Computed values

Formula & Symmetry & Functional & Result \\
\hline
IrTaO₄ & I4₁md & r2SCAN meta-GGA & electron Frohlich coupling 2.41; electron polaron binding 124 meV; electron polaron mass 4.2 m_e; hole Frohlich coupling 1.65; hole polaron binding 84 meV; hole polaron mass 1.7 m_e \\
KNiPS₄ & P4₂/mnm & r2SCAN+rVV10 and r2SCAN & electron Frohlich coupling 1.58; electron polaron binding 43 meV; electron polaron mass 1.3 m_e; hole Frohlich coupling 3.96; hole polaron binding 111 meV \\
C₂H₉N₄NaO₃S & P-1 & r2SCAN+rVV10 and r2SCAN & electron Frohlich coupling 8.95; mean longitudinal polar phonon 41 meV \\
RbErO₂ & R-3m & r2SCAN meta-GGA & electron Frohlich coupling 2.58; electron polaron binding 157 meV; electron polaron mass 0.99 m_e; mean longitudinal polar phonon 59 meV \\
silica & Cc & r2SCAN meta-GGA & electron Frohlich coupling 1.81; electron polaron binding 191 meV; electron polaron mass 0.79 m_e; mean longitudinal polar phonon 103 meV \\
NaGeSbO₅ & C2/c & r2SCAN meta-GGA & electron Frohlich coupling 1.91; electron polaron binding 117 meV; electron polaron mass 0.54 m_e; hole Frohlich coupling 5.29; hole polaron binding 342 meV; mean longitudinal polar phonon 60 meV \\
kesterite Ag₂ZnSnTe₄ & - & r2SCAN+rVV10 and r2SCAN & electron Frohlich coupling 0.092; electron polaron binding 1.8 meV; electron polaron mass 0.064 m_e; hole Frohlich coupling 0.179; hole polaron binding 3.6 meV; mean longitudinal polar phonon 20 meV \\
Ba₃Te₂O₉ & P6₃/mmc & r2SCAN meta-GGA & electron Frohlich coupling 2.88; electron polaron binding 124 meV; electron polaron mass 0.87 m_e; hole Frohlich coupling 6.16; mean longitudinal polar phonon 41 meV \\
ordered Mg₀.₂₅Hg₀.₂₅Cd₀.₅S & I-42m & r2SCAN+rVV10 and r2SCAN & electron Frohlich coupling 0.773; electron polaron binding 24 meV; electron polaron mass 0.21 m_e; hole Frohlich coupling 1.74; hole polaron binding 54 meV; mean longitudinal polar phonon 30 meV \\
K2AgVSe4 & Fddd & r2SCAN+rVV10 and r2SCAN & electron Frohlich coupling 4.27; electron polaron binding 79 meV; electron polaron mass 16 m_e; hole Frohlich coupling 1.84; hole polaron binding 33 meV; hole polaron mass 1.4 m_e \\
Rb3Nb(O2)4 & I-42m & r2SCAN meta-GGA & electron Frohlich coupling 9.92; hole Frohlich coupling 15.1; mean longitudinal polar phonon 25 meV \\
SD-Li₂PO₂N & - & r2SCAN meta-GGA & electron Frohlich coupling 1.74; electron polaron binding 178 meV; electron polaron mass 0.83 m_e; hole Frohlich coupling 6.11; mean longitudinal polar phonon 100 meV \\
Nb₂NiRuSn₂ & I-42d & r2SCAN meta-GGA & electron Frohlich coupling 0.225; electron polaron binding 7.6 meV; electron polaron mass 0.77 m_e; hole Frohlich coupling 0.176; hole polaron binding 6.0 meV; hole polaron mass 0.49 m_e \\
Ba3Al2P4 & Pnma & r2SCAN+rVV10 and r2SCAN & electron Frohlich coupling 1.47; electron polaron binding 43 meV; electron polaron mass 1.1 m_e; hole Frohlich coupling 1.61; hole polaron binding 47 meV; hole polaron mass 1.3 m_e \\
YAuO₂ & R-3m & r2SCAN meta-GGA & electron Frohlich coupling 1.26; electron polaron binding 65 meV; electron polaron mass 0.56 m_e; hole Frohlich coupling 1.95; hole polaron binding 101 meV \\
ullmannite-type BiIrSe & - & r2SCAN meta-GGA & electron Frohlich coupling 0.199; electron polaron binding 3.9 meV; electron polaron mass 0.38 m_e; hole Frohlich coupling 0.196; hole polaron binding 3.8 meV; hole polaron mass 0.40 m_e \\
Sr₅Ga₆O₁₄ & P2₁/c & r2SCAN meta-GGA & electron Frohlich coupling 2.24; electron polaron binding 116 meV; electron polaron mass 0.57 m_e; hole Frohlich coupling 13.8; mean longitudinal polar phonon 50 meV \\
InGa3O6 & Cm & r2SCAN meta-GGA & electron Frohlich coupling 1.49; electron polaron binding 86 meV; electron polaron mass 0.33 m_e; hole Frohlich coupling 5.53; mean longitudinal polar phonon 57 meV \\
indium(I) chloride & Cmcm & r2SCAN+rVV10 and r2SCAN & electron Frohlich coupling 2.24; electron polaron binding 47 meV; electron polaron mass 0.60 m_e; hole Frohlich coupling 2.17; hole polaron binding 46 meV; hole polaron mass 0.55 m_e \\
potassium tetrafluoropalladate(II) & C2/m & r2SCAN meta-GGA & electron Frohlich coupling 13.8; mean longitudinal polar phonon 34 meV \\
LuBi₂O₄Br & P4/mmm & r2SCAN meta-GGA & electron Frohlich coupling 1.37; electron polaron binding 61 meV; electron polaron mass 0.34 m_e; mean longitudinal polar phonon 44 meV \\
SrZn(SeO₄)₂ & R-3 & r2SCAN meta-GGA & electron Frohlich coupling 3.15; electron polaron binding 126 meV; electron polaron mass 0.92 m_e; mean longitudinal polar phonon 38 meV \\
Sr₂OI₂ & Ibam & r2SCAN+rVV10 and r2SCAN & electron Frohlich coupling 2.95; electron polaron binding 71 meV; electron polaron mass 0.92 m_e; mean longitudinal polar phonon 23 meV \\
Zn₂SiO₅ & Imm2 & r2SCAN meta-GGA & electron Frohlich coupling 2.09; electron polaron binding 132 meV; electron polaron mass 0.79 m_e; hole Frohlich coupling 8.42; mean longitudinal polar phonon 61 meV \\
monazite-type calcium sulfate & - & r2SCAN meta-GGA & electron Frohlich coupling 3.02; electron polaron binding 174 meV; electron polaron mass 0.98 m_e; hole Frohlich coupling 10.6; mean longitudinal polar phonon 55 meV \\
BaSc₂F₈ & C2 & r2SCAN meta-GGA & electron Frohlich coupling 20.2; hole Frohlich coupling 18.7; mean longitudinal polar phonon 47 meV \\
Ca₃AsCl₃ & Pm-3m & r2SCAN+rVV10 and r2SCAN & electron Frohlich coupling 1.99; electron polaron binding 69 meV; electron polaron mass 0.80 m_e; hole Frohlich coupling 1.93; hole polaron binding 67 meV; hole polaron mass 0.77 m_e \\
Bi₃AlS₆ & Cmc2₁ & r2SCAN+rVV10 and r2SCAN & electron Frohlich coupling 1.17; electron polaron binding 32 meV; electron polaron mass 0.50 m_e; mean longitudinal polar phonon 26 meV \\
KCa(NH₂)₃ & P2₁/c & r2SCAN meta-GGA & electron Frohlich coupling 3.50; electron polaron binding 142 meV; electron polaron mass 1.0 m_e; hole Frohlich coupling 8.49; mean longitudinal polar phonon 39 meV \\
anti-K2NiF4-type Sr₄P₂O & - & r2SCAN+rVV10 and r2SCAN & electron Frohlich coupling 1.60; electron polaron binding 49 meV; electron polaron mass 0.42 m_e; hole Frohlich coupling 3.26; hole polaron binding 102 meV; mean longitudinal polar phonon 30 meV \\
ordered AgIn₀.₅Ga₀.₅TeSe & C2 & r2SCAN+rVV10 and r2SCAN & electron Frohlich coupling 0.189; electron polaron binding 4.1 meV; electron polaron mass 0.079 m_e; hole Frohlich coupling 0.480; hole polaron binding 10 meV; mean longitudinal polar phonon 22 meV \\
Cs₂HgPdCl₆ & I4/mmm & r2SCAN+rVV10 and r2SCAN & electron Frohlich coupling 2.89; electron polaron binding 47 meV; hole Frohlich coupling 3.09; hole polaron binding 50 meV; mean longitudinal polar phonon 15 meV \\